Simulation summary

1. NiAs-type IrSn: PBEsol DOS within ~0.2 eV of EF 0.390 states/eV per atom, average vF 7.810 10⁵ m/s
2. Cu4Zn4Al (space group I4/mmm): HSE06 DOS within ~0.2 eV of EF 0.178 states/eV per atom
3. Y2CuO2 (space group I4/mmm): HSE06 DOS within ~0.2 eV of EF 0.167 states/eV per atom, modulus of rigidity (Hill average) 32.47 GPa, Young's modulus (Voigt–Reuss–Hill average) 85.50 GPa, elastic constant C11 148.7 GPa, elastic constant C12 67.32 GPa, elastic constant C13 36.60 GPa
4. BaAuGe (space group P6̄m2): PBEsol+SOC DOS within ~0.2 eV of EF 0.837 states/eV per atom
5. Ag₃Pd₃Sn₂ (space group R3m), +2.25% shear strain between [0001] and [1-100]: PBEsol DOS within ~0.2 eV of EF 0.325 states/eV per atom, E_strain 0.647 meV atom⁻¹, shear stress component 0.544 GPa
6. 1T-palladium diselenide, at 5 GPa: LDA DOS within ~0.2 eV of EF 0.417 states/eV per atom
7. MgLaIrGe₂, (100) slab, about 12 Å thick: HISS DOS within ~0.2 eV of EF 0.339 states/eV per atom
8. CaPtGa2, (010) film, about 10 Å thick: HSE06 DOS within ~0.2 eV of EF 0.364 states/eV per atom
9. CaTiSb2 (space group R3m): HSE06 DOS within ~0.2 eV of EF 0.284 states/eV per atom, average vF 4.671 10⁵ m/s
10. PdRhIn₂ (space group Fm3̄m): LDA DOS within ~0.2 eV of EF 0.522 states/eV per atom, average vF 6.641 10⁵ m/s
11. WRh (space group Pmma), +2.4% biaxial strain in the (010) plane, other dimensions held: PBEsol DOS within ~0.2 eV of EF 0.759 states/eV per atom, average vF 5.069 10⁵ m/s, E_strain 38.12 meV atom⁻¹, mean biaxial stress (tension positive) 16.63 GPa
12. CrNi (space group P4/mmm): HSE06 DOS within ~0.2 eV of EF 0.597 states/eV per atom, average vF 4.620 10⁵ m/s
13. Pd₂Tl₃ (space group P3̄m1), -2.4% biaxial strain in the (10-10) plane: r2SCAN+SOC DOS within ~0.2 eV of EF 0.281 states/eV per atom
14. Ti₃Pd₃Ge₂Si (101̄0) (space group P6̄2m), 5.7 Å film: AM05 DOS within ~0.2 eV of EF 1.103 states/eV per atom
15. Ta4NbW5 (space group P4/mmm): MS1 DOS within ~0.2 eV of EF 0.658 states/eV per atom
16. Sc₂PdAg (space group Fm3̄m): N12-SX DOS within ~0.2 eV of EF 0.537 states/eV per atom, average vF 7.320 10⁵ m/s
17. MgTiAuCu (space group F4̄3m): rVV10 DOS within ~0.2 eV of EF 0.610 states/eV per atom, average vF 3.529 10⁵ m/s, modulus of rigidity (Hill average) 41.24 GPa, Young's modulus (Voigt–Reuss–Hill average) 109.8 GPa, elastic constant C11 133.3 GPa, elastic constant C12 96.63 GPa
18. PbSiGe2 (space group Amm2), +1.6% uniaxial strain along [100], other dimensions held: OFR2 DOS within ~0.2 eV of EF 0.071 states/eV per atom
19. TiZn₂Al (space group P4/mmm): PBEsol DOS within ~0.2 eV of EF 0.380 states/eV per atom, average vF 5.143 10⁵ m/s, modulus of rigidity (Hill average) 79.10 GPa, Young's modulus (Voigt–Reuss–Hill average) 193.4 GPa, elastic constant C11 202.1 GPa, elastic constant C12 73.79 GPa
20. ordered InP₀.₂₅Sb₀.₇₅ (space group Amm2), on the lattice of Ga4PSb3: PBEsol (remark: doubtful: the cells may differ in a second way, such as a distortion that only some of them made, so their differences needn't come from the stated change) DOS within ~0.2 eV of EF 0.032 states/eV per atom
21. UFe₃B₂ (space group P6/mmm), +4.5% biaxial strain in the (0001) plane: r2SCAN DOS within ~0.2 eV of EF 0.728 states/eV per atom, E_strain 69.03 meV atom⁻¹, mean biaxial stress (tension positive) 21.36 GPa
22. Li₅Pd (space group P6̄2m): optB88-vdW DOS within ~0.2 eV of EF 0.340 states/eV per atom
23. ordered Hf₁.₅Zr₀.₅N (space group Amm2), on the lattice of ZrTi3N2: mBEEF DOS within ~0.2 eV of EF 0.436 states/eV per atom
24. SrNi₃B (space group Imma): HISS DOS within ~0.2 eV of EF 0.238 states/eV per atom